Q: What does HSE06 with spin–orbit coupling give for BiAgSeS (space group P6₃mc)?
A: The ratio of electrical conductivity to relaxation time at 600 K without doping is 0.0036 ×10¹⁸ per Ω m s and the ratio of electrical conductivity to relaxation time at 900 K without doping is 0.096 ×10¹⁸ per Ω m s.

Q: What does HSE06@PBE give for Al₅InN₆ (space group P3m1) (under biaxial strain of -3% in the (0001) plane)?
A: The calculated direct gap E_g,dir is 2.311 eV.

Q: What does PBEsol give for MgCa₂AsSb (space group Cmc2₁) (at a pressure of 6 GPa)?
A: The calculated E_g is 0.6 eV.

Task: estimate the PET-MAD-S 1.6 (machine-learned potential) result for Nb₂V₉ (space group C2/m) (at a pressure of 3 GPa).
Answer: average volume per atom 14 Å³/atom

Task: estimate the r2SCAN result for NiSr₄ (space group Pm3̄m).
Answer: color coordinate L* 84, CIE a* -3, CIE b* 8 and CIELAB chroma 9

Task: estimate the r2SCAN with HSE06 band edges result for substitutional Al on the Ge site (Al_Ge) in Ca₂Ge₇O₁₆ (space group P4̄b2) (4g site at (0.37, 0.87, 0)).
Answer: luminescence band width at room temperature for capture of an electron by the defect with charge 0 0.73 eV

Q: What does r2SCAN give for Zn₂Dy (space group Imma)?
A: The ħω_ph at 50% of cumulative ρ(77 K) is 10 meV.

Q: What does r2SCAN+U give for CoPt3O6 (space group Cmmm)?
A: The shear modulus μ is 81.4 GPa, the elastic modulus is 217 GPa, the transverse contraction ratio is 0.34, the ρ is 11 g cm⁻³, the K is 221 GPa and the universal anisotropy index A^U is 1.1.

Q: What does MACE-MPA-0 (machine-learned potential) give for Cr4Mg (space group I4/m)?
A: The second-order elastic constant C44 is 49.06 GPa, the ν_VRH is 0.293, the longitudinal wave velocity of the polycrystalline aggregate is 5.906 km s⁻¹, the transverse sound velocity v_t of the polycrystalline aggregate is 3.195 km s⁻¹ and the Debye characteristic temperature from elastic data is 450.7 K.

Task: estimate the r2SCAN+rVV10 result for Sn (101)/ML ZrS₃.
Answer: unrelaxed work of adhesion 0.348 J m-2, monolayer–substrate separation 3.15 angstrom, work function Φ of the contact 4.33 eV and ΔE_vac on adding the sheet 0.434 eV

Task: estimate the r2SCAN result for bcc Fe.
Answer: isotropic Young's modulus 178 GPa, ν_iso 0.334, second-order elastic constant C12 156 GPa, second-order elastic constant C13 156 GPa, second-order elastic constant C44 102 GPa and second-order elastic constant C66 102 GPa
Experiment gives it a Young's modulus of 211.4 GPa (293 K, soft iron), a Poisson's ratio of 0.293 (293 K, soft), a C12 of 141 GPa (α, single crystal) and a C44 of 117 GPa (single crystal, 298 K).

Q: What does r2SCAN+rVV10 give for CoSrSb₂S₅ (space group P2₁2₁2₁)?
A: The calculated smallest direct band-gap energy E_g,dir is 0.58 eV.

Task: estimate the PBEsol result for ordered Cd₀.₄Zn₀.₆Se₀.₆Te₀.₄ (space group R3m) (under biaxial strain of +0.5% in the (112̄0) plane).
Answer: average volume per atom 27 Å³/atom

Q: What does LDA give for half-Heusler AlLiSi?
A: The bulk modulus K is 69 GPa.

Task: estimate the r2SCAN result for Pt₄IrRh₃ (space group I4/mmm).
Answer: g(E_F) 1.49 per eV per atom

Task: estimate the r2SCAN result for ordered Hf₂.₅Zr₂.₅Sn₃ (space group Amm2).
Answer: (ρλ)_max (worst transport axis) 38.3 ×10⁻¹⁶ Ω m²